Calculated properties

| compound | symmetry | case | lab value | method | result |
|---|---|---|---|---|---|
| TiMnGe | P-62m | double counting: fixed, kelvin: 600 | - | PBEsol+DMFT at 600 K with a fixed double counting | spectral weight on magnetic ions normalised to the total at the poorer edge of the DMFT energy gap, assigned 0 if there is no gap or a broad band sets it 0.00 % |
| Y6PtSb2 | P-62m | - | - | r2SCAN+rVV10 | modulus of rigidity (G) 38.6 GPa; Young's modulus E 97.9 GPa; Poisson's ratio ν 0.27; density ρ 6.58 g/cm3; modulus of hydrostatic compression 70.3 GPa; A_U 0.23 |
| K₅InMo₄O₁₆ | C2/c, #15 | - | - | r2SCAN shifted to the HSE06 gap | refractive index at 13° from [001] at a wavelength of 589 nm 1.87; refractive index for 589 nm light polarised parallel to the b-axis 1.88; refractive index for 589 nm light polarised at an angle of 11° to the a-axis 1.92 |
| Ni₂Pt₃Ga₃ | P6₃/mcm, #193 | - | - | DFT-r2SCAN | density of states at the Fermi level 0.38 per eV per atom |
| Co₄RhPt₃ | R3̄m, #166 | - | - | r2SCAN+DMFT at 600 K with a fixed double counting, paramagnetic | calculated paramagnetic-phase band gap from dynamical mean-field theory 0.0 eV; maximum instantaneous local moment along a single axis (DMFT) 1.71 Bohr magnetons; largest long-lived local moment along one axis in paramagnetic DMFT 1.06 Bohr magnetons |
| Sc₄Ru₃Al | R3̄m, #166 | - | - | DFT-r2SCAN | ρλ product along the least favorable axis 16.5 ×10⁻¹⁶ Ω m² |
| BaTaIrO6 | P312 | - | - | DFT-PBEsol | total magnetic moment per atom 0.22 μ_B/atom |
| Ca2Fe2Ni15 | R-3m | - | - | DFT-r2SCAN | largest site-resolved magnetic moment 3.05 Bohr magnetons; magnetisation μ_0M 0.72 T; magnitude of the spin polarisation of the Fermi-level density of states 67 %; E(lowest non-FM order) − E(FM) 20 meV per magnetic atom |
| Li₂SrCu₂N₂ | I4₁/amd, #141 | - | - | DFT-r2SCAN | electron effective mass in the ab plane 0.20 m_e |
| Y₄O | Pm3̄m, #221 | - | - | rev-vdW-DF2 | density of electronic states g(E) within roughly 0.4 eV on either side of the Fermi level 1.178 states/eV per atom |
| Ni₀.₆₂₅Mg₀.₃₇₅MoO₄ | P2/c, #13 | randomly mixed alloy | - | r2SCAN+U | regular-solution interaction parameter 0.021 eV per shared site; density ρ 5.31 g/cm3; relative volume deviation from Vegard's law -0.1 % |
| MgZn₂IrO₆ | R3, #146 | - | - | DFT-r2SCAN | Ir–O nearest-neighbor distance 1.92 angstrom; Zn–O nearest-neighbor distance 1.95 angstrom; Mg–O nearest-neighbor distance 2.04 angstrom |
| ZrCl4 | I-42m | at 4 GPa | ZrCl4 (monoclinic, P2/c) at ambient pressure: density = 2.803 g/cm³ (288 K) | HSE06+D3 | unit cell dimension a 5.031 angstrom; c-axis length 10.13 angstrom; density ρ 3.018 g/cm3; mean NN distance 2.302 angstrom; minimum distance from Cl to its nearest neighbors 2.302 angstrom; longest Cl bond length in the first coordination shell 2.302 angstrom |
| InSnBr₃ | R3̄, #148 | - | - | DFT-PBEsol | unit cell dimension a 7.702 angstrom; c-axis length 21.48 angstrom; density ρ 4.273 g/cm3; mean NN distance 2.962 angstrom; shortest interatomic distance d_min 2.897 angstrom |
| Ta₂As | Pnnm, #58 | - | - | DFT-r2SCAN | density of states at the Fermi level 0.41 per eV per atom |
| Ru₄RhPt₄ | I4/mmm, #139 | - | - | DFT-r2SCAN | N(E_F) with SOC 0.93 per eV per atom; spin-orbit-corrected cohesive energy E_coh 5.61 eV per atom |